## zircon thorium orthogermanate, element: Th
r²SCAN, harmonic results
one-dimensional root-mean-square displacement of thorium at 298 K from r2SCAN: 0.063 Å